Calculated properties

Formula & Symmetry & System & Method & Remark & Result & expt. \\
\hline
MgZrN$_2$ & #62 & at 300 K & r2SCAN & - & lattice thermal conductivity (a) 17 W/(m K); lattice thermal conductivity (b) 34 W/(m K); lattice thermal conductivity (c) 14 W/(m K) & - \\
NaTl$_2$AsF$_6$ & #225 & - & r2SCAN & - & distance to the next valence band 1.32 eV & - \\
Ca$_2$Au$_3$Al$_2$ & #63 & - & r2SCAN & - & permittivity at 633 nm (ε1) -8.2; permittivity at 633 nm (ε2) 11 & - \\
bcc Mo(110) contact to tetragonal AgGaS$_2$(110) & - & - & r2SCAN+rVV10 with HSE06 band edges & this method failed a lab check: a barrier's change between two metals on one substrate & electron barrier 0.28 eV; hole barrier 1.99 eV & - \\
V$_2$O$_3$F & #38 & - & r2SCAN+U & - & energy above hull 1 meV/atom; density 4.39 g/cm³ & V2O3F (rutile, P42/mnm): density = 4.57 g/cm³ (X-ray density, X-ray cell) \\
AlN(0001)/Ho interface & - & - & r2SCAN with HSE06 band edges & this method failed its lab check; 4f levels left out & electron barrier 1.47 eV; hole barrier 4.14 eV & - \\
LiPuHfS$_4$ & #74 & - & r2SCAN & - & energy above hull 29 meV/atom; cohesive energy 5.17 eV/atom; density 5.53 g/cm³; formation energy with spin-orbit coupling -1.866 eV/atom & - \\
NiCo$_3$F$_8$ & #1 & - & r2SCAN+U & - & nearest neighbours (Co–F) 1.90 Å; nearest neighbours (Ni–F) 1.90 Å & - \\
orthorhombic Co$_2$Si(100) deposited on rhombohedral YOF(01$\bar{1}$2) & - & - & r2SCAN+rVV10 & this method failed a lab check: work of separation & work of separation 1.92 J/m² & - \\
Rb$_2$PtTe$_2$ & #71 & - & r2SCAN+rVV10 & - & calculated band gap 1.16 eV & - \\
TiMnCu$_4$Ga$_2$ & #123 & - & r2SCAN & - & volume 13.1 Å³ per atom & - \\
NiV3O8 & C2 & - & r2SCAN+U & - & shear modulus 9.4 GPa; Young's modulus 10.8 GPa; Poisson ratio -0.43; density 2.44 g/cm³; hydrostatic bulk modulus 1.5 GPa; universal anisotropy index 3.9 & - \\